Simulation summary

## Ag2TaSbO6 (R-3)
PET-OMat-S (machine-learned potential) results
conventional cell volume (hexagonal axes, 30 atoms): 370.3 Å³

## Al5AsSb4 (R3m)
GGA-PBEsol results
conventional cell volume (hexagonal axes): 836.4 Å³
number of formula units Z: 3
volume per atom: 27.88 Å³

## Pb$_2$Se$_3$S (Fmm2)
TPSS results
conventional cell volume: 629.6 Å³
number of formula units Z: 4

## Ti$_6$Si$_2$C (P$\bar{6}$2m)
r²SCAN results
conventional cell volume: 126.8 Å³
number of formula units Z: 1
volume per atom: 14.09 Å³

## monoclinic KClO3 (P21/m)
HSE results
conventional cell volume: 181.7 Å³
number of atoms in the cell: 10

## rhombohedral BaTiO3 (R3m)
GGA-PBEsol results
conventional cell volume (hexagonal axes): 190.4 Å³
number of formula units Z: 3

## NbIrSi (Pnma)
MS1 results
conventional cell volume (12 atoms): 175.9 Å³
volume per atom: 14.66 Å³

## Ca$_7$HgNb$_{16}$O$_{32}$ (Cm)
r2SCANh results
conventional cell volume (112 atoms): 1404 Å³

## BeCu2SnTe4 (I-42m)
PET-OMAD-S (machine-learned potential) results
conventional cell volume (16 atoms): 423.3 Å³
volume per atom: 26.45 Å³

## HgZn$_2$SeTe$_2$ (I$\bar{4}$m2)
Stillinger-Weber (force field) results
conventional cell volume (12 atoms): 335.9 Å³
volume per atom: 27.99 Å³

## Cu$_2$HgSiS$_4$ (I$\bar{4}$2m)
HSE results
conventional cell volume: 312.2 Å³
number of atoms in the cell: 16

## Rb$_2$TeS$_4$ (C2)
r2SCAN+rVV10 results
conventional cell volume (14 atoms): 465.5 Å³
volume per atom: 33.25 Å³

## La$_3$Ni$_2$Si$_7$ (Cmmm)
r²SCAN results
conventional cell volume (Z = 2): 446.9 Å³

## HfWO$_5$ (I4mm)
GGA-PBEsol results
conventional cell volume: 268.5 Å³
number of atoms in the cell: 14

## TiTaPt$_2$Al$_4$ (Pmm2)
GGA-PBEsol results
conventional cell volume (Z = 1): 124.2 Å³

## L12 Au$_3$Ni (Pm$\bar{3}$m)
EAM (force field) results
conventional cell volume: 62.37 Å³
number of formula units Z: 1

## CuCoO$_3$ (P1)
r2SCAN+U results
conventional cell volume (Z = 4): 179.6 Å³
volume per atom: 8.980 Å³

## LuF$_3$ (P6$_3$/mmc)
BEEF-vdW results
conventional cell volume (Z = 2): 94.07 Å³

## ordered CdBr$_{0.25}$Cl$_{1.75}$ (Pm)
PET-OMAD-S+D3(BJ) (machine-learned potential) results
conventional cell volume: 285.4 Å³
number of atoms in the cell: 12

## ScSeO$_4$ (Pc)
r²SCAN results
conventional cell volume (Z = 4): 337.9 Å³

## CuCoPtNi (Pmmm)
GGA-PBE results
conventional cell volume (4 atoms): 50.17 Å³

## PtI3Cl (Cc)
r2SCAN+rVV10 results
conventional cell volume (20 atoms): 680.8 Å³
volume per atom: 34.04 Å³

## CdZnAsCl (R3m)
GGA-PBEsol results
conventional cell volume (hexagonal axes, Z = 3): 304.3 Å³

## Li$_6$AgZn (R$\bar{3}$m)
PET-OMat-S (machine-learned potential) results
conventional cell volume (hexagonal axes, 24 atoms): 398.5 Å³

## WNb (Fd-3m)
HSE12s results
conventional cell volume (Z = 8): 264.6 Å³
volume per atom: 16.54 Å³

## GeC (Cm)
GFN1-xTB (tight binding) results
conventional cell volume: 171.5 Å³
number of atoms in the cell: 12
volume per atom: 14.30 Å³

## ordered Sn$_2$Sb$_{0.5}$As$_{2.5}$ (I4/mmm)
r²SCAN results
conventional cell volume: 478.4 Å³
number of atoms in the cell: 20
volume per atom: 23.92 Å³

## ordered Ta$_{0.75}$Nb$_{0.25}$Zn (I4mm)
r2SCAN+D3(BJ)+SOC results
conventional cell volume (16 atoms): 260.4 Å³
volume per atom: 16.27 Å³

## C$_{10}$H$_{10}$Cl$_2$N$_6$O$_2$Zn (P2$_1$/m)
r2SCAN+rVV10 results
conventional cell volume: 657.8 Å³
number of atoms in the cell: 62
volume per atom: 10.61 Å³

## Sn$_2$Pb$_3$Se$_2$Te$_3$ (R3m)
PBEsol0 results
conventional cell volume (hexagonal axes, 30 atoms): 910.2 Å³

## Ti$_6$In$_2$N (P$\bar{3}$m1)
r²SCAN results
conventional cell volume (Z = 1): 146.1 Å³
volume per atom: 16.23 Å³

## YLuAl2O6 (I-42m)
GGA-PBE results
conventional cell volume (20 atoms): 202.6 Å³